First-principles data

[r2SCAN] Tl2Sn2S3 in C2/m: Sn–neighbour distance averaged over the 5 closest atoms = 2.835 Å